We ran r²SCAN+rVV10 on Cs3BaSr2Cl9 in P-3m1 and found that its unit cell volume (Z = 1) is 566.4 Å³. When CaRhPtSi2 in I-4m2 is calculated with DFT (LDA), the unit cell volume (Z = 2) is 162.3 Å³. When FePt2Hg in P4/mmm is calculated with optB88-vdW, the unit cell volume is 64.70 Å³ and the number of formula units Z is 1. We ran r²SCAN+U on delafossite CuAlO2 in R-3m and found that its unit cell volume (hexagonal axes, Z = 3) is 119.2 Å³.